DFT results

At the r²SCAN level, monoclinic O₅TiZr₄ [C2/m] shows a cell volume V (20 atoms) of 262.3 Å³.